Computed values

We ran r2SCAN on AlIn4P4Sb (space group Cm, no. 8) and found that its cell volume V is 527.1 Å³ and its number of formula units Z is 2. We ran r2SCAN on Fe3CoGe4 (space group R3) and found that its cell volume V (hexagonal axes) is 304.1 Å³ and its number of formula units Z is 3.